TaAu (space group P4/mmm) by DFT-r2SCAN → unit cell volume (2 atoms) 34.61 Å³, volume per atom 17.30 Å³